Ag2ZnSnS4 [I-42m] | PET-OMAD-S+D3(BJ) (machine-learned potential) | cell volume V: 344.5 Å³ | number of formula units Z: 2 | volume per atom: 21.53 Å³
Cu3Sn [Cmcm] | r²SCAN | unit cell volume: 897.9 Å³ | number of formula units Z: 16
ZrSi5C6 [R3] | GGA-PBE | unit cell volume (hexagonal axes, Z = 3): 407.9 Å³
rhombohedral Cd5S2SeTe2 [R3m, no. 160] | Stillinger-Weber (force field) | unit-cell volume (hexagonal axes): 864.8 Å³ | number of formula units Z: 3
tetragonal Zn4IrCu [I4/mmm, no. 139] | PET-OMat-S (machine-learned potential) | conventional cell volume: 203.7 Å³ | number of formula units Z: 2 | volume per atom: 16.98 Å³
C26H34N8NiO6S2 [P-1] | r2SCAN+rVV10 | cell volume V (Z = 1): 722.3 Å³
tetragonal LaPaF8 [P422, no. 89] | r²SCAN | unit cell volume: 144.8 Å³ | number of formula units Z: 1
trigonal CaAl2Si2O8 [P-3, no. 147] | GGA-PBEsol | cell volume V: 166.7 Å³ | number of formula units Z: 1
MnCd6 [Cmcm] | PET-OMat-S (machine-learned potential) | volume of the conventional unit cell (28 atoms): 591.6 Å³
tetragonal TiPtCu2 [I4/mmm, no. 139] | OFR2 | volume of the unit cell: 106.4 Å³ | number of atoms in the cell: 8
cubic Ce [Im-3m, no. 229] | PET-OMat-S (machine-learned potential) | volume of the conventional unit cell: 59.87 Å³ | number of atoms in the cell: 2
monoclinic La2Pd3Zn2 [C2/m, no. 12] | r²SCAN | cell volume (Z = 2): 288.0 Å³
tetragonal TiIr2Ni [I-4m2, no. 119] | GGA-PBEsol | unit cell volume (Z = 2): 106.5 Å³
orthorhombic Cd2ZnSe3 [Imm2, no. 44] | Stillinger-Weber (force field) | unit cell volume: 311.3 Å³ | number of atoms in the cell: 12
orthorhombic Ga2AlAs2P [F222, no. 22] | GGA-PBEsol | unit cell volume (24 atoms): 420.4 Å³
SrPt2Ga2 [I4/mmm] | r²SCAN | cell volume V: 200.7 Å³ | number of atoms in the cell: 10
trigonal SnPbSi [P3m1, no. 156] | r²SCAN | unit cell volume: 384.0 Å³ | number of atoms in the cell: 12 | volume per atom: 32.00 Å³
rhombohedral Si9C [R3m, no. 160] | HISS | volume of the conventional unit cell (hexagonal axes, 30 atoms): 537.5 Å³
monoclinic GeCPb6 [Cm, no. 8] | r²SCAN | cell volume V: 467.2 Å³ | number of atoms in the cell: 16
monoclinic Mg2BN2Cl [C2/c, no. 15] | B3LYP | unit cell volume (Z = 4): 365.8 Å³
rhombohedral Ti2V3Mo [R-3m, no. 166] | HSEsol | volume of the unit cell (hexagonal axes, 18 atoms): 263.5 Å³
orthorhombic YHf2ZrN5 [Cmcm, no. 63] | r2SCANh | unit cell volume (36 atoms): 454.0 Å³
InW2N5 [Cc] | r²SCAN | cell volume: 428.2 Å³ | number of atoms in the cell: 32
9R-ZnS | PET-OMat-S (machine-learned potential) | unit cell volume (hexagonal axes, 18 atoms): 364.0 Å³